First-principles data

Calculations on V12Zn3Si (space group Pmmm) with r²SCAN yield an energy of formation of -0.1 eV per atom.
Calculations on C14H9Cl2NO (space group P21) with r2SCAN+rVV10 yield an energy of formation of -0.1 eV per atom.
With r2SCAN+D3(BJ), we obtain for LaSbO4 (space group I41/a) an energy of formation of -2.6 eV per atom.
Calculations on CuLuS2 (space group P3m1) with r²SCAN yield an energy of formation of -1.6 eV per atom.
Calculations on C6H18Cl4P2Re (space group P21/c) with r2SCAN+rVV10 yield an energy of formation of -0.4 eV per atom.
Calculations on Sr4BaO5 (space group I4/m) with r2SCAN+rVV10 yield an energy of formation of -3.0 eV per atom.
With r²SCAN, we obtain for Sn2Pd2MgLi2 (space group R-3m) an energy of formation of -0.6 eV per atom.
Calculations on MoCrN2 (space group P-1) with r²SCAN yield an energy of formation of -0.7 eV per atom.
With PET-OMat-S (machine-learned potential), we obtain for Co4FeSi3 (space group Cmmm) an energy of formation of -0.5 eV per atom.
With r²SCAN, we obtain for SnCa2Ge (space group Amm2) an energy of formation of -0.7 eV per atom.
Calculations on InSc3S6 (space group R3) with r²SCAN yield an energy of formation of -1.8 eV per atom.
With r2SCAN+rVV10, we obtain for Ir2Ni2S5 (space group R-3m) an energy of formation of -0.5 eV per atom.
With r²SCAN, we obtain for Al3Zr3C5 (space group P63/mmc) an energy of formation of -0.7 eV per atom.
Calculations on Mg3AcP3 (space group R-3) with r2SCAN+rVV10 yield an energy of formation of -1.0 eV per atom.
Calculations on NiPt2Co (space group P4/mmm) with LDA yield an energy of formation of -0.1 eV per atom.
Calculations on In2Nb3TiC2 (space group P3m1) with r²SCAN yield an energy of formation of -0.6 eV per atom.
Calculations on Ca3PdPt6B2 (space group R-3m) with r²SCAN yield an energy of formation of -0.9 eV per atom.
With r2SCAN+rVV10, we obtain for SnZrSeS3 (space group Pmn21) an energy of formation of -1.1 eV per atom.
Calculations on HfCa4N4 (space group P-1) with r²SCAN yield an energy of formation of -1.4 eV per atom.
Calculations on titanium arsenide (space group P63/mmc) with r²SCAN yield an energy of formation of -1.1 eV per atom.
With r²SCAN, we obtain for Al3CoHf (space group Pnma) an energy of formation of -0.4 eV per atom.
With r²SCAN, we obtain for ZrTaMo (space group Imma) an energy of formation of -0.1 eV per atom.
Calculations on NaCl-type tin monotelluride with optB88-vdW yield an energy of formation of -0.3 eV per atom. Measurements on it find a formation enthalpy of -61.9 kJ/mol (298.15 K).
With BLYP, we obtain for Sn2Ru3Sc (space group P-3m1) (remark: doubtful: it includes the strain energy of another functional's geometry) an energy of formation of -0.2 eV per atom.
With r2SCAN+rVV10, we obtain for PdRbP (space group C2/m) an energy of formation of -0.5 eV per atom.
Calculations on Ac2O6S (space group C2/c) with r²SCAN yield an energy of formation of -3.0 eV per atom.
Calculations on CaSbAsO6 (space group P312) with r²SCAN yield an energy of formation of -2.0 eV per atom.
Calculations on LaScSi2 (space group Amm2) with BLYP yield an energy of formation of -0.6 eV per atom.
With revPBE, we obtain for thorium oxytelluride (space group P4/nmm) (remark: it relaxed far from the starting structure) an energy of formation of -2.5 eV per atom.
Calculations on AlZn6Cu6 (space group I4/mmm) with r²SCAN yield an energy of formation of -0.1 eV per atom.
Calculations on Ga2ZnCu2Se5 (space group Cm) with MACE-MPA-0 (machine-learned potential) yield an energy of formation of -0.5 eV per atom.
Calculations on Sr2CeOsO6 (space group P21/c) with r²SCAN yield an energy of formation of -2.7 eV per atom.